DFT results

r2SCAN+rVV10 gives BiSc4Se3 (space group Pmmm) an E_form of -1.5 eV/atom. r2SCAN with HSE06 band edges predicts that FeGe on top of AlP(110) (remark: this method failed a lab check: a barrier's change between two contacts on one III–V crystal; this method failed a lab check: a barrier's change between two nitrides or other such compounds on Si or Ge) has a ΦBn of 0.718 eV and a ΦBp of 1.54 eV.